Simulation summary

With r2SCAN+U, we obtain for monoclinic VCu₃O₅ (P2/m) a unit cell volume of 188.3 Å³ and a number of atoms in the cell of 18.
Calculations on monoclinic Ga₂RbP₅O₁₆ (Pc) with r2SCAN yield a unit cell volume of 646.6 Å³ and a number of atoms in the cell of 48.
With r2SCAN, we obtain for tetragonal Pt₅Co₃ (P4/mmm) a unit cell volume (8 atoms) of 110.8 Å³ and a volume per atom of 13.85 Å³.
Calculations on B2 RuSc with r2SCAN+rVV10 yield a unit cell volume (2 atoms) of 32.24 Å³.
Calculations on rhombohedral Mo₃V₃Sb₂ (R32) with HISS yield a unit cell volume (hexagonal axes) of 362.9 Å³ and a number of formula units Z of 3.
With PBEsol, we obtain for Li2FeO2 (Immm) a unit cell volume (Z = 2) of 93.43 Å³.
Calculations on HfZrSi2O8 (C222) with SevenNet-0 (machine-learned potential) yield a unit cell volume (24 atoms) of 283.0 Å³.
Calculations on monoclinic HfCu₂I₆ (P2₁/c) with r2SCAN+rVV10 yield a unit cell volume (Z = 2) of 642.1 Å³.
With r2SCAN, we obtain for trigonal AlSc₂N₃ (P3̄m1) a unit cell volume of 124.0 Å³ and a number of formula units Z of 2.
With r2SCAN+rVV10, we obtain for rhombohedral Al₃Fe₈ (R3̄m) a unit cell volume (hexagonal axes) of 796.0 Å³, a number of atoms in the cell of 66 and a volume per atom of 12.06 Å³.
Calculations on BaCo6As4 (I4/mmm) with r2SCAN yield a unit cell volume (Z = 2) of 342.3 Å³.
Calculations on orthorhombic CuNi₃ (Cmmm) with PET-OMat-S (machine-learned potential) yield a unit cell volume of 87.68 Å³, a number of atoms in the cell of 8 and a volume per atom of 10.96 Å³.
With r2SCAN, we obtain for trigonal PbFe₅ (P3̄m1) a unit cell volume of 83.23 Å³ and a number of atoms in the cell of 6.
Calculations on Pd3AuS4 (P2/m) with r2SCAN yield a unit cell volume of 313.9 Å³ and a number of atoms in the cell of 16.
With r2SCAN+rVV10, we obtain for monoclinic Na₂BaO₄ (C2/m) a unit cell volume of 202.4 Å³, a number of formula units Z of 2 and a volume per atom of 14.46 Å³.
With PET-MAD-S 1.6 (machine-learned potential), we obtain for tetragonal Ba₂AsCl (P4/mmm) a unit cell volume (4 atoms) of 143.8 Å³ and a volume per atom of 35.94 Å³.
Calculations on tetragonal BePt₂Ba₂I₂ (I4/mmm) with r2SCAN yield a unit cell volume (14 atoms) of 431.6 Å³.
With PET-MAD-S 1.6+D3(BJ) (machine-learned potential), we obtain for monoclinic antimony tribromide (C2/m) a unit cell volume (16 atoms) of 533.9 Å³.
With r2SCAN, we obtain for Hf2C (R-3m) a unit cell volume (hexagonal axes, Z = 3) of 147.1 Å³.
With r2SCAN, we obtain for hexagonal Cu₃Ni (P6̄m2) a unit cell volume of 44.64 Å³ and a number of formula units Z of 1.
With SCAN, we obtain for rhombohedral ZrAl₂SrO₆ (R32) a unit cell volume (hexagonal axes, Z = 3) of 305.1 Å³ and a volume per atom of 10.17 Å³.
With LDA, we obtain for tetragonal CeCsO₂ (P4/mmm) a unit cell volume of 84.98 Å³ and a number of atoms in the cell of 4.
Calculations on Al2PAs (R3m) with r2SCAN yield a unit cell volume (hexagonal axes, 12 atoms) of 260.9 Å³.
Calculations on monoclinic ordered CuIn₀.₅Ga₀.₅O₂ (C2/m) with LDA yield a unit cell volume (16 atoms) of 193.3 Å³.